Computed values

crystal & symmetry & functional & remark & result \\
\hline
B4 Mn3 W1 & Cmc2$_{1}$ & DFT (r2SCAN) & - & unit cell volume (32 atoms) 290.6 Å³ \\
CoTe & P63/mmc & DFT-PBE & - & cell volume V (Z = 2) 71.05 Å³ \\
Hf1 N3 Ti2 & C2/m & PET-OMat-S (machine-learned potential) & - & cell volume V (Z = 4) 249.4 Å³ \\
B1 Ga1 Sb2 & R3m & DFT (LDA) & - & unit cell volume (hexagonal axes) 269.8 Å³; number of atoms in the cell 12 \\
Au1 B1 Hg2 S2 Se2 & Pmn2$_{1}$ & DFT-PBEsol & - & unit cell volume (Z = 2) 347.9 Å³; volume per atom 21.74 Å³ \\
CsAgHfTe3 & Cmcm & DFT (r2SCAN) & - & volume of the conventional unit cell (Z = 4) 814.8 Å³ \\
C2 Nb1 Ta1 & R$\bar{3}$m & DFT (r2SCAN) & - & unit-cell volume (hexagonal axes) 134.2 Å³; number of formula units Z 3 \\
F10 Na1 V3 & C2/c & r2SCAN+U & - & unit cell volume 758.2 Å³; number of atoms in the cell 56; volume per atom 13.54 Å³ \\
ordered ZnSi$_{0.25}$Ge$_{0.75}$O$_{3}$ & R3 & DFT (r2SCAN) & - & volume of the unit cell (hexagonal axes, 60 atoms) 552.2 Å³ \\
Ga1 Ge1 N4 P1 & R3 & DFT (r2SCAN) & - & volume of the unit cell (hexagonal axes, Z = 18) 1443 Å³ \\
dichromium pentoxide (Cr$_{2}$O$_{5}$) & Pmmn & rev-vdW-DF2 & doubtful & unit-cell volume (Z = 2) 178.8 Å³; volume per atom 12.77 Å³ \\
Ag1 Al3 Cu1 & P3m1 & PW91 & - & cell volume V 84.16 Å³; number of formula units Z 1 \\